Computed values

Within r²SCAN, Li3PS4 (lithium thiophosphate) (Pmn21, No. 31) is found to have a shear modulus G of 14.7 GPa, an elastic modulus (E) of 38.4 GPa, a Poisson's ratio of 0.31, a density of 1.90 g cm⁻³, a bulk modulus of 33.6 GPa and an elastic anisotropy index Aᵁ of 0.15. In the lab, Li3PS4 (amorphous) shows a Young's modulus of 23 GPa (75Li2S-25P2S5 glass, approximate, ultrasonic velocities). Within r²SCAN, PrV2Al20 (Fd-3m) is found to have a shear modulus G of 63.5 GPa, an elastic modulus (E) of 157 GPa, a Poisson's ratio of 0.24, a density of 3.43 g cm⁻³, a bulk modulus of 99.1 GPa and an elastic anisotropy index Aᵁ of 0.03.